[r2SCAN+rVV10] Hf2Tl2C in P-3m1, No. 164: conventional cell volume (5 atoms) = 95.00 Å³
[DFT-r2SCAN] CsRbSF6 in P3m1, No. 156: conventional cell volume (Z = 1) = 155.1 Å³
[r2SCAN+rVV10] Ac2MgHfTe6 in P21/c: volume of the unit cell (20 atoms) = 646.0 Å³, volume per atom = 32.30 Å³
[DFT-PBEsol] B3NAsSb in P3m1: cell volume = 150.4 Å³, number of atoms in the cell = 12, volume per atom = 12.53 Å³
[r2SCAN+D3(BJ)-ATM] Sc2PdAg in P4/mmm: unit cell volume (4 atoms) = 74.69 Å³
[B3LYP] pyrite-type rhodium diselenide in Pa-3, No. 205: conventional cell volume (12 atoms) = 232.7 Å³
[DFT-r2SCAN] Mo4N3 in I4/mmm: conventional cell volume (14 atoms) = 154.0 Å³
[SevenNet-0 (machine-learned potential)] Zr3Pt2Ni in P2_1/m, No. 11: volume of the conventional unit cell = 222.6 Å³, number of formula units Z = 2, volume per atom = 18.55 Å³
[SG4] Ba2MgPd in R3m: unit cell volume (hexagonal axes, 12 atoms) = 468.9 Å³, volume per atom = 39.08 Å³
[DFT-PBE] ThCo2Si2 in I4/mmm, No. 139: unit cell volume = 157.4 Å³, number of formula units Z = 2
[DFT-r2SCAN] La2CeO5 in Pbam: volume of the unit cell (Z = 2) = 234.2 Å³
[MACE-MPA-0 (a learned potential that was trained on PBE), at its own relaxed structure and not DFT's] ZnSeO3 in Pbca: unit cell volume = 573.2 Å³, number of atoms in the cell = 40